First-principles data

At the PET-MAD-S 1.6 (machine-learned potential) level, TaCu (P4/nmm) shows a volume of the conventional unit cell (Z = 2) of 60.04 Å³.
According to OFR2, Au2Cs2SeS5 (C2, #5) has a cell volume V (20 atoms) of 572.0 Å³.
According to r²SCAN, LiYbAs (Pnma) has a unit-cell volume (Z = 4) of 238.3 Å³.
According to r²SCAN, Re14RuOs (P-6m2) has a unit cell volume (Z = 1) of 233.1 Å³.
According to r²SCAN+U, double perovskite RuNiY2O6 has a unit cell volume (Z = 2) of 226.0 Å³.
According to r²SCAN, the niobium sulfide Nb3S4 (P63/m, #176) has a unit cell volume (14 atoms) of 272.9 Å³ and a volume per atom of 19.49 Å³.
According to GGA-PBEsol, VCuAs (P4/nmm) has a unit cell volume (Z = 2) of 83.19 Å³ and a volume per atom of 13.86 Å³.
At the HSE level, LuO(OH) (Pnma) shows a cell volume V (Z = 4) of 167.4 Å³.